DFT results

Formula, Symmetry, Method, Remark, Result
LaTaO4, C2/m, r2SCAN+D3(BJ)-ATM, -, calculated band gap 4.20 eV
a-In10Se19S71 (at.%), -, r2SCAN+rVV10, a learned potential made the glass; this method failed its lab check; its conductivities tend to be low, Allen-Feldman thermal conductivity at 300 K 0.149 W/(m K); thermal diffusivity at 300 K 0.111 mm²/s
PdNb2Se4S2, #12, r2SCAN+rVV10, -, mean Bader charge (Pd) 0.19 e; mean Bader charge (Nb) 1.74 e; mean Bader charge (Se) -0.57 e; mean Bader charge (S) -0.70 e
FeSrIO6, #149, r²SCAN, -, electron density of states mass 3.0 m_e; effective density of conduction states at 300 K 1.3e+20 per cm³; distance to the next conduction band of its spin 0.30 eV; hole mass 15 m_e; hole density of states mass 19 m_e; effective density of valence states at 300 K 2e+21 per cm³